At the r2SCAN level, the (111) surface of RuRhGa2 in Fm-3m (ending in half a plane of Rh over Ga) shows a perpendicular relaxation of the outermost rhodium atoms away from the slab's central plane of -0.27 angstrom. At the r2SCAN level, the (100) surface of LaMgRh intermetallic in Pnma (terminated by Mg over La) shows a perpendicular relaxation of the outermost magnesium atoms away from the slab's central plane of 0.08 angstrom. According to r²SCAN+rVV10, the (110) surface of aluminum bismuth antimonide (Al2BiSb) in I-42d (terminated by Al2BiSb over Al2BiSb) has a perpendicular relaxation of the outermost aluminum atoms away from the slab's central plane of -0.55 angstrom, a perpendicular relaxation of the outermost bismuth atoms away from the slab's central plane of 0.32 angstrom and a perpendicular relaxation of the outermost antimony atoms away from the slab's central plane of 0.25 angstrom. According to r2SCAN, the (010) surface of PdO2 (palladium(IV) oxide) in Pnnm (terminated by a half-occupied layer of O over Pd, 2 O and Pd) has a perpendicular relaxation of the outermost oxygen atoms away from the slab's central plane of -0.04 angstrom.